Computed values

Sr2Cu2In (Immm, orthorhombic) was studied in r²SCAN, where its ħω_p (intraband, unscreened) equals 3.79 eV, its lowest bare plasma energy over all polarisations equals 2.63 eV, its lowest plasmon energy equals 10.58 eV, its Q_LSP (−ε′/ε″) at 633 nm equals 1.1, its solar energy absorption of an opaque layer equals 34 % and its light transmittance τv of a 10 nm layer equals 44 %.